Simulation summary

Calculations on AlInZn3O6 (#160) with DFT-r2SCAN yield a mean on-site force constant Φii of Zn of 178 N/m, a mean on-site force constant Φii of In of 284 N/m, a mean on-site force constant Φii of Al of 319 N/m and a mean on-site force constant Φii of O of 218 N/m.
Calculations on Ta3LiO8 (#14) with DFT-r2SCAN yield a mean on-site force constant Φii of Li of 33 N/m, a mean on-site force constant Φii of Ta of 531 N/m and a mean on-site force constant Φii of O of 245 N/m.
With DFT-r2SCAN, we obtain for Fe6Ge2Si (#189) a mean on-site force constant Φii of Fe of 147 N/m, a mean on-site force constant Φii of Ge of 179 N/m and a mean on-site force constant Φii of Si of 259 N/m.
Calculations on strontium hexafluorogermanate (#148) with DFT-r2SCAN yield a mean on-site force constant Φii of Sr of 118 N/m, a mean on-site force constant Φii of Ge of 617 N/m and a mean on-site force constant Φii of F of 152 N/m.